Simulation summary

[DFT-r2SCAN] monoclinic GdB3O6 (space group P2_1) (remark: the magnetic order is undecided): magnetic moment = 7.0 μB/formula unit
[r²SCAN+U] InVI3 (space group Cmcm) (remark: the magnetic order is undecided): net magnetic moment = 0.00 μB/formula unit
[r²SCAN+rVV10] CoAuO2 (space group R-3m): magnetic moment per formula unit = 0.00 μB
[HSE06+D3] rhombohedral Bi2GeTe4 (space group R-3m): total spin moment per formula unit = 0.00 μB
[DFT-r2SCAN] CaRhAs (space group Pnma): total magnetic moment = 0.00 μB/formula unit
[DFT-r2SCAN] hexagonal HfMn6Sn4As2 (space group P6/mmm): magnetic moment per formula unit = 0.00 μB
[r²SCAN+U] rhombohedral TaV3O6 (space group R3): total magnetic moment = 2.0 μB/formula unit
[mBJ] rhombohedral CrAlF6 (space group R-3): magnetic moment = 3.00 μB per formula unit
[DFT-r2SCAN] monoclinic MgZn3O4 (space group Cm): total spin moment per formula unit = 0.00 μB
[r²SCAN+rVV10] ThTeS (space group P213): net magnetic moment per formula unit = 0.00 μB
[r²SCAN+rVV10] B1 YP: total spin moment = 0.00 μB/formula unit
[DFT-PBE] Y3Sn (space group Pm-3m): total magnetic moment per formula unit = 0.00 μB
[r²SCAN+U] monoclinic Na3Fe6O10 (space group C2/c): magnetic moment per formula unit = 21.00 μB
[DFT-HSE06] cubic perovskite BaVO3: total spin moment per formula unit = 1.0 μB
[PBE+D3(BJ)] tetragonal Fe2SeTe (space group P4/nmm) (remark: another spin order may be lower): net moment = 3.74 μB per formula unit
[DFT-r2SCAN] Co4Al3Sn (space group R-3m): magnetic moment per formula unit = 0.00 μB